Computed values

Compound & Space group & System & Theory & Remark & Result \\
\hline
Nb$_{5}$Ge$_{4}$ & Pnma & - & PBEsol+DMFT at 600 K with a fixed double counting & - & magnetic ions' share of the states at the poorer edge of the gap by DMFT, taken as 0 if there is no gap or a wide band sets it 0.00 % \\
TmFe4B & P6/mmm & - & r²SCAN+DMFT at 600 K with a fixed double counting & 4f levels left out; 4f moments left out & magnetic ions' share of the states at the poorer edge of the gap by DMFT, taken as 0 if there is no gap or a wide band sets it 0.00 %; mean lasting moment of the Fe atoms by DMFT 1.07 μB \\
Be$_{3}$Pd$_{2}$Fe & P4/mmm & double counting: fixed, bands: pbesol, kelvin: 600 & PBEsol+DMFT at 600 K with a fixed double counting & - & magnetic ions' share of the states at the poorer edge of the gap by DMFT, taken as 0 if there is no gap or a wide band sets it 0.00 % \\
GaCr$_{2}$Ti$_{2}$C$_{3}$ & P6$_{3}$/mmc & double counting: fixed, bands: r2scan, kelvin: 600 & r²SCAN+DMFT at 600 K with a fixed double counting & - & magnetic ions' share of the states at the poorer edge of the gap by DMFT, taken as 0 if there is no gap or a wide band sets it 0.00 % \\
BeRuFe$_{3}$V$_{2}$Si & Pmm2 & u: 1.0, j: 0.1, double counting: fixed, bands: pbesol, kelvin: 600 & PBEsol+DMFT at 600 K with U = 1 eV, J = 0.1 eV and a fixed double counting & - & magnetic ions' share of the states at the poorer edge of the gap by DMFT, taken as 0 if there is no gap or a wide band sets it 0.00 % \\
TiCrGe & P-62m & double counting: fixed, bands: r2scan, kelvin: 600 & r²SCAN+DMFT at 600 K with a fixed double counting & - & magnetic ions' share of the states at the poorer edge of the gap by DMFT, taken as 0 if there is no gap or a wide band sets it 0.00 % \\
Ruddlesden–Popper Sr3V2O7 & I4/mmm & double counting: following, kelvin: 600 & r²SCAN+DMFT at 600 K & - & magnetic ions' share of the states at the poorer edge of the gap by DMFT, taken as 0 if there is no gap or a wide band sets it 0.00 % \\
cubic MoBaO$_{3}$ & - & j: 0.1, double counting: following, bands: r2scan, kelvin: 600 & r²SCAN+DMFT at 600 K with J = 0.1 eV & - & magnetic ions' share of the states at the poorer edge of the gap by DMFT, taken as 0 if there is no gap or a wide band sets it 0.00 % \\